First-principles data

r²SCAN+rVV10 predicts that Au(001) on ZrO2(111) (baddeleyite structure) has a vertical distance across the interface of 2.02 Å.
r²SCAN+rVV10 gives Au(001) on CaMoO4(001) (scheelite structure) a vertical distance across the interface of 2.52 Å.
r²SCAN+rVV10 predicts that the vanadium(110)/TiO2-terminated strontium titanate (001) interface has a vertical distance across the interface of 1.25 Å.
r²SCAN+rVV10 predicts that the chromium(110)/baddeleyite-type hafnium oxide (−111) interface has a vertical distance across the interface of 1.36 Å.
r²SCAN+rVV10 gives the scandium(0001)/calcium molybdate (001) interface (remark: the interface didn't stay intact) a vertical distance across the interface of 0.61 Å.
r²SCAN+rVV10 predicts that the nickel(001)/magnesium aluminate (001) interface has a vertical distance across the interface of 2.15 Å.
r²SCAN+rVV10 gives the rhodium(111)/Sr-terminated strontium stannate (010) interface a vertical distance across the interface of 2.35 Å.
r²SCAN+rVV10 predicts that the copper(001)/disilicon dinitride oxide (010) interface has a vertical distance across the interface of 1.71 Å.
r²SCAN+rVV10 gives Rh(111) on BaO(001) (rock salt structure) a vertical distance across the interface of 2.37 Å.
r²SCAN+rVV10 gives Ta(110) on N-ended TaN(11−21) (ε-TaN structure) a vertical distance across the interface of 0.96 Å.
r²SCAN+rVV10 gives the tungsten(110)/aluminum fluoride (11−20) interface a vertical distance across the interface of 2.04 Å.
r²SCAN+rVV10 predicts that the palladium(111)/calcium molybdate (001) interface has a vertical distance across the interface of 1.83 Å.